AuCAs (P2/m) / r2SCAN+rVV10 / unit cell volume: 1171 Å³ / number of formula units Z: 24